Task: estimate the r²SCAN result for tetragonal InPdMg4 [I4/mcm].
Answer: V/N 21.3 Å³ per atom